Crystal, Symmetry, Case, Method, Remark, Result
rhombohedral Ca₂RuC₆, #166, -, HSE06, without LO-TO splitting, highest phonon wavenumber at q = 0 (without LO–TO splitting) 1943 1/cm
monoclinic Li₃LaNp₂S₆, #12, -, r2SCAN, -, formation energy per atom -1.96 eV per atom
tetragonal SrBiMn₂O₆, #107, -, PBEsol+DMFT at 600 K, -, "percentage of magnetic-ion-derived states at the poorer edge of the DMFT gap E_g, reported as 0 if E_g is zero or set by a wide band 0.00 %"
rhombohedral Sr₂Ca(AsO₄)₂, #166, conduction-band electrons, r2SCAN with spin–orbit coupling, -, Seebeck coefficient at 900 K and a carrier concentration of 1e+18 cm⁻³ -530 uV/K; Seebeck coefficient at 900 K and a carrier concentration of 1e+19 cm⁻³ -333 uV/K; Seebeck coefficient at 900 K and a carrier concentration of 1e+20 cm⁻³ -152 uV/K
GaAl2N3, Imm2, -, r2SCAN, -, net spin moment 0.00 Bohr magnetons per atom
tetragonal KCdSb, #129, "substitutional Ba on the K site, defect formation energy minimized over growth conditions", r2SCAN+rVV10 with HSE06 band edges, further charges may be stable, formation energy (E_F = E_g/2) 0.16 eV
Rb2Be3Se4, Ibam, -, r2SCAN with spin–orbit coupling, -, energy separation of the spin-split valence bands 0.00 meV; linear spin-splitting coefficient for holes 0.00 eV Å; spin splitting Δ_CB 0.00 meV; conduction band spin splitting parameter α_c 0.00 eV Å
monoclinic Ba₅SnTe₆, #12, "substitutional F on the Te site, 8j site at (0.24, 0.34, 0.74), most favorable growth conditions for the defect", r2SCAN+rVV10 with HSE06 band edges, -, defect formation energy of the +1 charge state for E_F at the valence band edge 0.26 eV; defect formation energy of the 0 charge state for E_F at the valence band edge 2.21 eV; defect formation energy of the -1 charge state for E_F at the valence band edge 4.35 eV